First-principles data

Ag3MnF8 [#21] was studied in r2SCAN+U, where its total magnetic moment equals 2.00 μB per formula unit.
Hf2FeCo3 [#194] was studied in DFT (LDA) (remark: another spin order may be lower), where its total magnetic moment equals 0.52 μB per formula unit.
Within DFT-r2SCAN, marcasite-type RuSb2 [Pnnm] is found to have a total magnetic moment of 0.00 μB per formula unit.
Bi2W3O12 [#15] was studied in DFT-HSE06, where its total magnetic moment equals 0.00 μB per formula unit.
Within DFT-r2SCAN, Sr3Mn2O8 [R-3m] is found to have a total magnetic moment of 0.00 μB per formula unit.
Nb5S4 [#87] was studied in DFT-r2SCAN, where its total magnetic moment equals 0.00 μB per formula unit.
Within r2SCAN+rVV10, PbReO4Cl [Pmn21] is found to have a total magnetic moment of 0.00 μB per formula unit.
HfRhBi [#216] was studied in DFT-r2SCAN, where its total magnetic moment equals 0.00 μB per formula unit.
Mg4ZrTiFe2Rh8 [#139] was studied in DFT-PBEsol (remark: another spin order may be lower), where its total magnetic moment equals 8.53 μB per formula unit.
Rb2BeGeO4 [#82] was studied in DFT-r2SCAN, where its total magnetic moment equals 0.00 μB per formula unit.
MgCuZn4O6 [#156] was studied in DFT-r2SCAN (remark: another spin order may be lower), where its total magnetic moment equals 1.01 μB per formula unit.
Cr2Co2Ni3Pt [#69] was studied in DFT-r2SCAN (remark: another spin order may be lower), where its total magnetic moment equals 8.40 μB per formula unit.
Within r2SCAN0, RbLuYSbO6 [C2] is found to have a total magnetic moment of 0.00 μB per formula unit.
Within DFT-PBEsol, Ni5PtRh2 [#139] (remark: another spin order may be lower) is found to have a total magnetic moment of 3.72 μB per formula unit.
Li2Cr2TeO6 [#12] was studied in DFT-r2SCAN, where its total magnetic moment equals 0.00 μB per formula unit.
Within DFT-r2SCAN, WMn2AlB4 [Pmmm] (remark: another spin order may be lower) is found to have a total magnetic moment of 3.59 μB per formula unit.
NaPdH [I4/mmm] was studied in DFT-r2SCAN, where its total magnetic moment equals 0.00 μB per formula unit.
Mo2AuSe4 [#227] was studied in r2SCAN+SOC (remark: not the ground state), where its total magnetic moment equals 5.00 μB per formula unit.
Within DFT-r2SCAN, MgBe2Te3 [Cmc21] is found to have a total magnetic moment of 0.00 μB per formula unit.
Within DFT-r2SCAN, lithium tetrafluoroaluminate [#20] is found to have a total magnetic moment of 0.00 μB per formula unit.
Mn5Ir2 [#12] was studied in DFT-r2SCAN (remark: the magnetic order is undecided), where its total magnetic moment equals 0.00 μB per formula unit.
BaSr2FeSn2O9 [#164] was studied in HISS (remark: another spin order may be lower), where its total magnetic moment equals 4.00 μB per formula unit.
Within revTPSS, C15 HfCo2 [#227] is found to have a total magnetic moment of 1.37 μB per formula unit.
Within r2SCAN+D4, C2H4OBr2 [P21212] is found to have a total magnetic moment of 0.00 μB per formula unit.